Simulation summary

## LaNbS4 [P2/c]
r²SCAN+rVV10 results
theoretical band gap E_g: 1.16 eV